Simulation summary

According to DFT-r2SCAN, a F interstitial (Fᵢ) in AlTa₃C (space group Cmcm) has a binding energy of one added F atom of 1.41 eV, a volume that one added F atom takes up of 8.2 Å³ and a change of the cell's net moment with one F atom added of 0.00 μB.